Simulation summary

Within r2SCAN+rVV10 with HSE06 band edges, a Li-on-Ca substitution (LiCa) in BaCaZnP$_{2}$ (space group Cmc2$_{1}$, orthorhombic) is found to have a transition level above valence band (0/-1) of 0.03 eV and a transition level below conduction band (0/-1) of 1.17 eV.
C18H14FN3O2S2 (space group P-1) was studied in r2SCAN+rVV10, where its electrons per atom (filled shells, C 2p) equals 2.7, its band centre from the valence band top (filled shells, C 2p) equals -5.45 eV, its electrons per atom (filled shells, H 1s) equals 0.7, its band centre from the valence band top (filled shells, H 1s) equals -6.08 eV, its electrons per atom (filled shells, O 2p) equals 4.4 and its band centre from the valence band top (filled shells, O 2p) equals -4.60 eV.
CaGa5 (space group Immm) was studied in DFT (r2SCAN), where its absorption of a small sphere in water (400 to 700 nm) equals 8.1 μm²/μm³ and its absorption of a small sphere in water (700 to 1350 nm) equals 2.5 μm²/μm³.
Within DFT (r2SCAN), Na$_{3}$LiSn$_{2}$O$_{6}$ (space group C2/m, monoclinic) is found to have a mean Bader charge (Na) of 0.87 e, a mean Bader charge (Li) of 0.91 e, a mean Bader charge (Sn) of 2.48 e and a mean Bader charge (O) of -1.41 e.
Within r2SCAN+rVV10, C$_{4}$H$_{8}$N$_{2}$O$_{2}$ (space group Pbca, orthorhombic) is found to have a field gradient Vzz (O) of -13.8 ×10²¹ V/m², a field gradient's asymmetry (O) of 0.38, a quadrupole coupling size (O) of 8.57 MHz, a highest NQR line (O) of 2.50 MHz, a field gradient Vzz (N) of -6.37 ×10²¹ V/m² and a field gradient's asymmetry (N) of 0.43.
Within DD-r2SCANH with spin-orbit coupling, Rb2ZnGeTe4 (space group I-42m) is found to have an excess of the least direct gap over the band gap by DD-r2SCANH of 0.58 eV.
Within r2SCAN+rVV10, SnTe$_{5}$ (space group P2/m, monoclinic) is found to have a permittivity at 633 nm (ε1) of -16 and a permittivity at 633 nm (ε2) of 43.
MgSn(SO$_{4}$)$_{2}$ (space group C2/m, monoclinic) was studied in DFT (r2SCAN), where its bulk over shear modulus equals 1.82, its longitudinal sound speed equals 5.42 km/s, its transverse sound speed equals 3.05 km/s, its mean sound speed equals 3.40 km/s, its Debye temperature equals 429 K and its minimum lattice thermal conductivity equals 1.2 W/(m K).
Within SevenNet-0 (machine-learned potential), Rb2VMnF6 (space group Fm-3m) is found to have a lowest optical phonon at the zone centre (negative if imaginary) of 73.19 cm⁻¹.
A (0001) slab of BaMg$_{2}$Bi$_{2}$ (space group P$\bar{3}$m1, trigonal) (half a layer of Ba termination above Bi) was studied in r2SCAN+rVV10 (remark: The ionisation energy lies outside the usual range, so it may be wrong), where its empty surface states below conduction bottom equals 0.49 eV and its tensile surface stress averaged over directions equals -0.1 N/m.
CuInCr$_{4}$S$_{8}$ (space group F$\bar{4}$3m, cubic) was studied in DFT (r2SCAN) (remark: with most of the surface rearranged), where its elongation of the equilibrium shape equals 1, its flatness of the equilibrium shape equals 1, its share of the equilibrium shape on its main form of face equals 83 %, its mean surface energy of the equilibrium shape equals 0.623 J/m² and its formation energy of a 5 nm particle equals -0.877 eV per atom.
Ir5Ge7 (space group I4mm) was studied in DFT (r2SCAN), where its volume equals 16.5 Å³/atom.